First-principles data

According to r2SCAN+rVV10, Cs2BeSe2 [Cmmm] has a NN Be–Se separation of 1.97 Å and a NN Cs–Be separation of 3.55 Å. According to r2SCAN+U, CaTi11O20 [P-1] has a NN Ti–O separation of 1.84 Å and a NN Ca–O separation of 2.30 Å. At the r²SCAN level, Na2NiRh2S6 [C2/m] shows a NN Ni–S separation of 2.29 Å, a NN Rh–S separation of 2.37 Å and a NN Na–S separation of 2.84 Å. According to r²SCAN, SrTl [Pm-3m] has a NN Sr–Tl separation of 3.52 Å. According to r²SCAN, K3Mg2CdH9 [P-3m1] has a NN Mg–H separation of 1.99 Å, a NN Cd–H separation of 2.05 Å and a NN K–H separation of 2.84 Å. At the r²SCAN level, Hf5Ir3 [P6_3/mcm] shows a distance between nearest hafnium atoms of 2.75 Å and a NN Hf–Ir separation of 2.77 Å. At the r²SCAN level, K2ReF7 [C2/c] shows a NN Re–F separation of 1.93 Å and a NN K–F separation of 2.63 Å. According to r²SCAN, Au4SnSb3 [Pm-3m] has a NN Au–Sb separation of 2.85 Å and a NN Au–Sn separation of 2.85 Å.